| Formula | Space group | Method | Result |
|---|---|---|---|
| Co3Mn3S8 | No. 166 | MACE-MPA-0 (machine-learned potential) | volume of the conventional unit cell (hexagonal axes, 42 atoms) 644.3 Å³ |
| NaRb3CsH5 | No. 129 | r2SCAN+rVV10 | cell volume (40 atoms) 994.0 Å³; volume per atom 24.85 Å³ |